DFT results

We ran r²SCANh on Mg2ZnBe2Se5 (P1) and found that its magnetic moment is 0.00 μB per formula unit.
We ran r2SCAN meta-GGA on W<sub>3</sub>MoAl<sub>4</sub>B<sub>4</sub> (Amm2) and found that its magnetic moment is 0.00 μB per formula unit.
When PbAl<sub>2</sub>O<sub>4</sub> (Ama2) is calculated with HSE06 hybrid DFT, the magnetic moment is 0.00 μB per formula unit.
We ran r2SCAN meta-GGA on CuV<sub>2</sub>O<sub>6</sub> (P-1) (remark: the magnetic order is undecided) and found that its magnetic moment is 1.00 μB per formula unit.